DFT results

orthorhombic Ge3PtTm4 [Pmm2] was studied in DFT (r2SCAN) (remark: 4f moments left out), where its total spin moment equals 0.00 μB/formula unit.
FeVO4 [I41md] was studied in r2SCAN+U, where its total spin moment equals 0.00 μB/formula unit.